Simulation summary

crystal & symmetry & system & method & result \\
\hline
vanadium carbide & Cmcm & - & PBEsol+DMFT & largest lasting moment of a d shell in the paramagnet 0.081 μB; largest instantaneous moment of a d shell 1.751 μB; mass enhancement of the quasiparticles 1.171 \\
FePt2Ni & P4/mmm & - & PBEsol+DMFT & largest lasting moment of a d shell in the paramagnet 2.814 μB; largest instantaneous moment of a d shell 2.978 μB \\
ScCo$_4$Sb$_2$ & P4$_2$/mnm & Lu$_\text{Sc}$ defect, 1 out of 4 & PBEsol+DMFT & largest lasting moment of a d shell in the paramagnet 0.559 μB; largest instantaneous moment of a d shell 1.506 μB \\
Nb$_2$Cu$_3$ & I4/mmm & - & PBEsol+DMFT & largest lasting moment of a d shell in the paramagnet 0.197 μB; largest instantaneous moment of a d shell 1.785 μB; mass enhancement of the quasiparticles 1.145 \\